(100) Ta₄GaB surface (P4/mcc, no. 124); the study of adsorption in HSE06 (starting from r²SCAN's structures); HSE06 adsorption energy of H -1.141 eV